formula & space group & theory & result \\
\hline
ZnGa6Al & C2/m & DFT-r2SCAN & real permittivity ε′ at 633 nm -46; dielectric loss factor ε″ at 633 nm wavelength 27 \\
ZrSiS(001) on Sr3BiN(110) & - & r2SCAN+rVV10 & shortest nearest-neighbor distance across the interface 2.96 angstrom \\